r²SCAN with HSE06's shift run on Ta₁₉.₈Al₅.₉Hf₅.₃O₆₉ glass (remark: a learned potential made the glass) finished: calculated Tauc gap = 4.810 eV, refractive index at 633 nm = 2.022
r²SCAN with HSE06's shift run on arsenic-selenium-sulfur glass (10 at.% As, 76 at.% Se and 14 at.% S) (remark: a learned potential made the glass; this method failed a lab check: Tauc gap, between like materials) finished: calculated Tauc gap = 1.523 eV